Calculations on Al6ThSmSrH in P3m1 with r2SCAN (remark: 4f moments left out) yield a net magnetic moment of 0.00 μB/formula unit. Calculations on VZrN2 in P4/mmm with v2-sregTM (remark: another spin order may be lower) yield a total magnetic moment of 1.90 μB per formula unit. Calculations on InSc4Se6 in Cmcm with r²SCAN+rVV10 yield a total spin moment of 0.00 μB per formula unit. Calculations on SnCs4Cl6 in P4/nmm with r²SCAN+rVV10 yield a net magnetic moment of 0.00 μB/formula unit. With r2SCAN, we obtain for Rh3Mn2Ge in P-3m1 a net magnetic moment of 9.13 μB per formula unit. Calculations on Ru4FeZrGe2 in I41/amd with r²SCAN+rVV10 yield a total magnetic moment of 4.1 μB per formula unit. Calculations on TiMo7P16O56 in P-1 with r²SCAN+U yield a net moment of 14.00 μB per formula unit. With rev-vdW-DF2, we obtain for In2CdGeAs4 in I-4 a magnetic moment of 0.00 μB per formula unit. With LDA, we obtain for Pt5Fe in P-62m a total magnetic moment of 4.78 μB per formula unit. Calculations on Co2NaSe2 in I4/mmm with r2SCAN yield a total magnetic moment of 0.00 μB per formula unit. With r2SCAN, we obtain for RhPd5Au6 in Immm a net magnetic moment of 1.6 μB per formula unit. Calculations on MnCoY2O6 in P-6m2 with LDA (remark: another spin order may be lower) yield a magnetic moment of 5.57 μB/formula unit. With r2SCAN, we obtain for Sr3InN3 in P63/m a magnetic moment per formula unit of 0.00 μB. Calculations on Zn4RuMn in Immm with r2SCAN (remark: not the ground state) yield a total magnetic moment of 4.08 μB per formula unit. With r²SCAN+rVV10, we obtain for Al2Zn2Te5 in C2 a magnetic moment per formula unit of 0.00 μB. With LDA+SOC, we obtain for CoRh7 in Fm-3m (remark: not the ground state) a net magnetic moment per formula unit of 2.68 μB. Calculations on Co2SrP2 in I4/mmm with PBEsol (remark: the magnetic order is undecided) yield a total spin moment of 0.70 μB per formula unit. Calculations on C4H7N5 in Cm with HSE06+D3 yield a total magnetic moment of 0.00 μB/formula unit. Calculations on CoAu2Te5 in C2/m with r²SCAN+rVV10 yield a total spin moment per formula unit of 0.00 μB. With HISS, we obtain for Ni6Fe in R-3 a net moment of 8.12 μB/formula unit. With r2SCAN, we obtain for Zn3Rb2GeAs4 in C222 a net moment of 0.00 μB per formula unit. With r2SCAN, we obtain for BeRh2Zr in Fm-3m a net magnetic moment of 0.00 μB/formula unit. With HISS, we obtain for AlFe2B2 in P4/mbm a net magnetic moment per formula unit of 3.33 μB. With r2SCAN, we obtain for MgNb4O10 in P1 a net moment of 0.00 μB/formula unit. Calculations on LuNa3Sb2 in Pn-3m with r2SCAN yield a magnetic moment of 0.00 μB per formula unit. With PBE, we obtain for Mn17Ag3Sn3Sb3 in P31m (remark: another spin order may be lower) a total spin moment of 47.92 μB per formula unit. Calculations on tetragonal YPO4 with HSE06 yield a total magnetic moment per formula unit of 0.00 μB. With PBEsol, we obtain for K2Pt3Bi3 in P63/mcm (remark: the magnetic order is undecided) a magnetic moment per formula unit of 0.00 μB. With r2SCAN, we obtain for Re4Al6La6Sr6Ba3O35 in Immm a net moment of 0.00 μB per formula unit. With r2SCAN, we obtain for MnFeB6 in Cm a magnetic moment of 0.00 μB per formula unit. With r2SCAN, we obtain for Sr3PbO4 in Pm-3m a total spin moment of 0.00 μB per formula unit. Calculations on B2 FeCo in Pm-3m with PBEsol yield a net moment of 4.48 μB per formula unit.